Computed values

Calculations on tetragonal LaRhGe (space group P4/nmm) with BLYP yield a volume of the unit cell of 140.6 Å³ and a number of formula units Z of 2.

Calculations on KCuP (space group P63/mmc) with PBEsol+D3 yield a unit cell volume (Z = 2) of 130.7 Å³.

With DFT-r2SCAN, we obtain for Ba2C20F3 (space group Pmmm) a volume of the conventional unit cell (25 atoms) of 326.0 Å³.

With PET-MAD-S 1.6 (machine-learned potential), we obtain for rhombohedral LuTiN2 (space group R-3m) a volume of the conventional unit cell (hexagonal axes, Z = 3) of 134.5 Å³.

With PET-OMat-S (machine-learned potential), we obtain for monoclinic K2AcSbSe4 (space group P2/m) a unit cell volume of 262.0 Å³ and a number of atoms in the cell of 8.

With PET-OMat-S+D3(BJ) (machine-learned potential), we obtain for orthorhombic CuGaSe2 (space group Ibam) a cell volume V (Z = 4) of 327.3 Å³.

With LAK, we obtain for Sc3InS (space group Pm-3m) a unit cell volume (5 atoms) of 114.7 Å³ and a volume per atom of 22.94 Å³.

With PET-OMAD-S (machine-learned potential), we obtain for orthorhombic W3N8 (space group Cmmm) a unit cell volume of 264.9 Å³ and a number of formula units Z of 2.

With DFT-PBEsol, we obtain for tetragonal SrCaPb2S6 (space group I-42m) a volume of the unit cell of 533.9 Å³ and a number of formula units Z of 2.

Calculations on MgVO2 (space group C2/m) with MACE-MPA-0+D3(BJ) (machine-learned potential) yield a volume of the unit cell of 82.11 Å³ and a number of formula units Z of 2.

Calculations on trigonal RhSn4 (space group P3_121) with DFT-r2SCAN yield a cell volume V of 350.1 Å³ and a number of formula units Z of 3.

Calculations on La2Pb2S3OCl2 (space group Pm) with DFT-PBEsol yield a unit cell volume (10 atoms) of 292.7 Å³.

With MACE-MPA-0 (machine-learned potential), we obtain for orthorhombic LaInS2 (space group Pmma) a unit cell volume of 209.6 Å³ and a number of atoms in the cell of 8.

Calculations on Ba2Sr2Cd4Si3Ge (space group I4mm) with PET-OMAD-S (machine-learned potential) yield a unit cell volume of 631.4 Å³ and a number of formula units Z of 2.

With DFT-r2SCAN, we obtain for hexagonal SrHfO3 (space group P6_3/mmc) a unit-cell volume of 431.7 Å³ and a number of atoms in the cell of 30.

Calculations on hexagonal MnGa2Al6 (space group P-62c) with DFT-r2SCAN yield a volume of the unit cell (18 atoms) of 274.0 Å³ and a volume per atom of 15.22 Å³.

With DFT-r2SCAN, we obtain for Ag6Cu (space group C2/m) a volume of the conventional unit cell (14 atoms) of 231.5 Å³.

With DFT-PBE, we obtain for monoclinic WSiC2 (space group Pm) a unit cell volume (20 atoms) of 236.1 Å³ and a volume per atom of 11.80 Å³.

Calculations on Ge3Si5 (space group Cmm2) with SCAN yield a volume of the conventional unit cell of 335.5 Å³, a number of formula units Z of 2 and a volume per atom of 20.97 Å³.

With DFT-HSE06, we obtain for Mg2GaBiO6 (space group R3) a unit-cell volume (hexagonal axes) of 326.3 Å³ and a number of formula units Z of 3.

Calculations on monoclinic CsVAs2Se7 (space group C2) with MACE-MPA-0 (machine-learned potential) yield a unit-cell volume (Z = 2) of 714.6 Å³ and a volume per atom of 32.48 Å³.

Calculations on tetragonal YPt2Zn (space group I4/mmm) with BEEF-vdW yield a unit-cell volume (Z = 2) of 145.2 Å³.

With DFT-r2SCAN, we obtain for MnNi3Be2 (space group P4/mmm) a unit cell volume of 58.26 Å³ and a number of atoms in the cell of 6.

Calculations on monoclinic Zr2FeSi2 (space group C2/m) with DFT-r2SCAN yield a conventional cell volume of 319.8 Å³ and a number of atoms in the cell of 20.